CaCuGa5 (P4/mmm) by r2SCAN meta-GGA -> density of states at the Fermi level 0.35 per eV per atom
In3MgTi2 (P4/mmm) by r2SCAN meta-GGA -> density of states at the Fermi level 0.50 per eV per atom
Ag5Ge2Te7 (C2) by r2SCAN+rVV10 -> density of states at the Fermi level 0.40 per eV per atom
Ag2F8NiRh (P2/m) by r2SCAN+U -> density of states at the Fermi level 0.19 per eV per atom
Cr8CuMn3Se16 (R3m) by r2SCAN meta-GGA -> density of states at the Fermi level 0.17 per eV per atom
Al11Ti4Zn (P4mm) by r2SCAN meta-GGA -> density of states at the Fermi level 0.30 per eV per atom
Ba2In6NiRh (R-3m) by r2SCAN meta-GGA -> density of states at the Fermi level 0.24 per eV per atom
HfNi5Ge (P4/mmm) by r2SCAN meta-GGA -> density of states at the Fermi level 0.22 per eV per atom
FeGa4Y (P2_1/m) by r2SCAN meta-GGA -> density of states at the Fermi level 0.31 per eV per atom
Mg3Pt2Y (Pmc2_1) by r2SCAN meta-GGA -> density of states at the Fermi level 0.45 per eV per atom
NbPd8V2 (C2/m) by r2SCAN meta-GGA -> density of states at the Fermi level 0.75 per eV per atom
Al2Rh3Ti (P4/mmm) by r2SCAN meta-GGA -> density of states at the Fermi level 0.64 per eV per atom
AuYZn3 (P2_1/m) by r2SCAN meta-GGA -> density of states at the Fermi level 0.38 per eV per atom
Co3Pt (Pmmn) by r2SCAN meta-GGA -> density of states at the Fermi level 0.51 per eV per atom
Cu4Sc5Zn (P4/mmm) by r2SCAN meta-GGA -> density of states at the Fermi level 0.64 per eV per atom
Au4Ga3SnSr2 (P-4m2) by r2SCAN meta-GGA -> density of states at the Fermi level 0.39 per eV per atom